With r2SCANh, we obtain for HfO6V2 (space group C2/m, no. 12) a band gap by r2SCANh of 2.20 eV and an excess of the least direct gap over the band gap by r2SCANh of 0.05 eV.